Hf/amorphous HfSiO4 by r2SCAN with HSE06 band edges (remark: a learned potential made the glass; doubtful) → p-type SBH 4.94 eV
Ac2NpO6 (Pnnm) by r2SCAN → energy above the convex hull 0.0 meV per atom, cohesive energy 6.62 eV/atom, ρ 7.22 g/cm^3, E_form (SOC) -3.488 eV/atom
MgCd2Cl6 (C2/m) by r2SCAN+rVV10 → calculated band gap of the monolayer 4.89 eV, calculated minimum vertical band gap of the free-standing layer 4.93 eV
In2Se3-tet/GeS bilayer by r2SCAN+rVV10 → interfacial binding energy (E_b) 14.9 meV/Å^2, van der Waals gap 3.36 Å, interface dipole -0.0613 eV